Calculated properties

L12 NbRh3 by PBEsol, Reuss's bound at 300 K => PBEsol Reuss bulk modulus KR at 300 K 273 GPa
Mg3CuAl3Si2 (space group No. 189) by PBEsol, Reuss's bound at 300 K => PBEsol Reuss bulk modulus KR at 300 K 75 GPa
YbAgAs (space group No. 189) by PBEsol, Reuss's bound at 300 K => PBEsol Reuss bulk modulus KR at 300 K 72 GPa
LiSrSF (space group No. 129) by PBEsol, Reuss's bound at 300 K => PBEsol Reuss bulk modulus KR at 300 K 50 GPa
Sc4Pt7Ga6 (space group No. 229) by PBEsol, Reuss's bound at 300 K => PBEsol Reuss bulk modulus KR at 300 K 155 GPa
NaPd2In (space group No. 139) by PBEsol, Reuss's bound at 300 K => PBEsol Reuss bulk modulus KR at 300 K 92 GPa
Dy2AlSi2 (space group No. 71) by PBEsol, Reuss's bound at 300 K => PBEsol Reuss bulk modulus KR at 300 K 92 GPa
ThTiO4 (space group No. 141) by PBEsol, Reuss's bound at 300 K => PBEsol Reuss bulk modulus KR at 300 K 158 GPa
Th5Pt2In4 (space group No. 55) by PBEsol, Reuss's bound at 300 K => PBEsol Reuss bulk modulus KR at 300 K 88 GPa